At the r2SCAN, harmonic level, yttrium aluminum boride (YAlB4) (Cmmm) shows a ratio of the lowest phonon gap's upper edge to its lower (1 if there is no gap) by r2SCAN of 1, a zero-point energy by r2SCAN of 91.1 meV per atom and a vibrational entropy at 298 K by r2SCAN of 73.2 J/(mol K).
At the r2SCAN, harmonic level, barium nickel phosphide (BaNi3P7) (Imm2) (element: Ba) shows a ratio of the lowest phonon gap's upper edge to its lower (1 if there is no gap) by r2SCAN of 1.04, a zero-point energy by r2SCAN of 41.6 meV per atom, a vibrational entropy at 298 K by r2SCAN of 333 J/(mol K), a mean frequency of Ba's vibrations by r2SCAN of 46 cm⁻¹, a mean force constant of Ba by r2SCAN of 20 N/m and a root-mean-square displacement of Ba along one axis at 0 K by r2SCAN of 0.0552 Å.